Simulation summary

crystal; symmetry; system; functional; first-shell V bond distance (max.) [angstrom]; lattice strain perpendicular to the (010) planes [%]
orthorhombic VW3; Immm; (010) biaxial strain, ε = -2.4%; r2SCAN meta-GGA; 2.731; 2.327